First-principles data

compound  symmetry  theory  result
B6Nb5  Cmmm  r²SCAN  mean net atomic charge of Nb from Bader analysis 1.16 e; mean net atomic charge of B from Bader analysis -0.96 e
P4Rb5  C2/m  r2SCAN+rVV10 shifted to the HSE06 gap  n(589 nm, E nearly ⊥ ac) 1.88; refractive index n for 589 nm light polarised almost normal to the a–b plane 1.99; principal refractive index at 589 nm (9° from a) 2.52